a-SiO<sub>2</sub>/mostly crystalline HfO<sub>2</sub> interface with a 50/50 Ta/Zr mixed-oxide layer at 10.9×10¹⁴ cations per cm² / r2SCAN meta-GGA (remark: a learned potential made the glass; this method failed its lab check) / threshold voltage shift ΔV<sub>th</sub> -0.177 V / added thickness 4.403 angstrom / formation energy E<sub>f</sub> per cation (crystalline oxide reference) 0.285 eV
a-SiO<sub>2</sub>/mostly crystalline HfO<sub>2</sub> interface with a 50/50 Be/Zr mixed-oxide layer / r2SCAN meta-GGA (remark: a learned potential made the glass) / threshold voltage shift ΔV<sub>th</sub> 0.034 V / added thickness 1.892 angstrom / formation energy E<sub>f</sub> per cation (crystalline oxide reference) 0.390 eV